Simulation summary

r²SCAN+rVV10 gives ScAuO2 [P63/mmc, hexagonal] a magnetic moment of 0.00 μB per formula unit.
PBE predicts that RbCuVN2 [P-4m2] (remark: another spin order may be lower) has a magnetic moment of 0.96 μB per formula unit.
r²SCAN+rVV10 predicts that SnNa2GeP2 [Pm, monoclinic] has a magnetic moment of 0.00 μB per formula unit.
PBE gives NiFeCr6 [Pm-3, cubic] (remark: another spin order may be lower) a magnetic moment of 2.08 μB per formula unit.
r2SCAN predicts that LuNi2B2 [I4/mmm] has a magnetic moment of 0.33 μB per formula unit.
r2SCAN predicts that Ir5FeLa4 [Pbam, orthorhombic] has a magnetic moment of 0.00 μB per formula unit.
r2SCAN gives Cr2VSi [P42/mmc, tetragonal] a magnetic moment of 0.00 μB per formula unit.
r2SCAN predicts that CoFe3Sc2 [R-3m, rhombohedral] has a magnetic moment of 6.79 μB per formula unit.
PBEsol gives Mn2AlAgO6 [P4/mmm, tetragonal] (remark: another spin order may be lower) a magnetic moment of 6.0 μB per formula unit.
PBE gives CrSBr [Pmmn] a magnetic moment of 3.0 μB per formula unit.
PBE predicts that AlCoTh [P-62m, hexagonal] has a magnetic moment of 0.00 μB per formula unit.
r2SCAN gives In4C [P-3m1] a magnetic moment of 0.00 μB per formula unit.